DFT results

## LiGe2N3 in Imm2, #44
r2SCAN+rVV10 results
total magnetic moment per formula unit: 0.00 μB